Simulation summary

ordered Sr0.5Ca0.5N (C2/m, no. 12) was studied in DFT-r2SCAN, where its elastic modulus c44 equals 37.0 GPa, its elastic modulus c55 equals 34.0 GPa, its elastic modulus c66 equals 29.9 GPa, its elastic modulus c15 equals 11.1 GPa, its elastic modulus c25 equals -2.7 GPa and its elastic modulus c35 equals 14.5 GPa.
A15 V3Pd (Pm-3n, no. 223) was studied in DFT-r2SCAN, where its elastic modulus c11 equals 361 GPa, its elastic modulus c12 equals 95.8 GPa and its elastic modulus c44 equals 71.4 GPa.
Within DFT-r2SCAN, the silver bismuth vanadium oxide AgBiVO5 (P-1, no. 2) is found to have an elastic modulus c11 of 79.9 GPa, an elastic modulus c12 of 46.2 GPa, an elastic modulus c13 of 44.9 GPa, an elastic modulus c22 of 120 GPa, an elastic modulus c23 of 32.3 GPa and an elastic modulus c33 of 94.2 GPa.
C16H22O2 (P-1, no. 2) was studied in r2SCAN+rVV10, where its elastic modulus c24 equals 0.7 GPa, its elastic modulus c25 equals -2.9 GPa, its elastic modulus c26 equals -1.7 GPa, its elastic modulus c34 equals -2.4 GPa, its elastic modulus c35 equals 3.1 GPa and its elastic modulus c36 equals -1.2 GPa.
Cu2SiSe3 (Imm2, no. 44) was studied in DFT-r2SCAN, where its elastic modulus c11 equals 107 GPa, its elastic modulus c12 equals 38.7 GPa, its elastic modulus c13 equals 63.2 GPa, its elastic modulus c22 equals 126 GPa, its elastic modulus c23 equals 55.7 GPa and its elastic modulus c33 equals 97.7 GPa.
Within DFT-r2SCAN, the palladium bismuth antimonide Pd3Bi2Sb (Cmcm, no. 63) is found to have an elastic modulus c11 of 125 GPa, an elastic modulus c12 of 102 GPa, an elastic modulus c13 of 83.3 GPa, an elastic modulus c22 of 135 GPa, an elastic modulus c23 of 82.7 GPa and an elastic modulus c33 of 147 GPa.
Within r2SCAN+U, the strontium vanadium fluoride SrVF6 (P-1, no. 2) is found to have an elastic modulus c45 of 7.1 GPa, an elastic modulus c46 of 8.9 GPa and an elastic modulus c56 of 7.6 GPa.
CaAl2O(BO3)2 (R-3c, no. 167) was studied in DFT-r2SCAN, where its elastic modulus c11 equals 211 GPa, its elastic modulus c12 equals 71.6 GPa, its elastic modulus c13 equals 67.7 GPa, its elastic modulus c33 equals 162 GPa, its elastic modulus c44 equals 20.1 GPa and its elastic modulus c14 equals -9.4 GPa.